crystal; space group; method; result
Cd₃Pb₅Sn₂Se₄Te₆; C2; r²SCAN; "cell volume V 1218 Å³; number of atoms in the cell 40; volume per atom 30.45 Å³"
TlAlPAs; P3m1; PET-OMat-S+D3(BJ) (machine-learned potential); cell volume V (4 atoms) 99.71 Å³
Dy₁₅Mg₂I₁₆Cl₃₁; P1; optB86b-vdW; "volume of the conventional unit cell 2157 Å³; number of atoms in the cell 64"
GaAlB₂As₄; Cm; PET-MAD-S 1.6 (machine-learned potential); volume of the unit cell (16 atoms) 286.1 Å³
AsTe; R3̄m; r2SCAN+rVV10; "unit cell volume (hexagonal axes, 12 atoms) 303.2 Å³; volume per atom 25.27 Å³"
LiFeScS₃; P6₃22; r2SCAN+rVV10; "unit-cell volume 201.7 Å³; number of atoms in the cell 12; volume per atom 16.81 Å³"
Ca2P2Se6; P21/c; r2SCAN+rVV10; "unit cell volume 494.4 Å³; number of formula units Z 2"
H₃InNF₃; Aem2; r²SCAN; "cell volume V 347.2 Å³; number of formula units Z 4"